Within PBEsol, CoFe3Ni4 in P4/mmm is found to have a cell volume (Z = 1) of 85.32 Å³.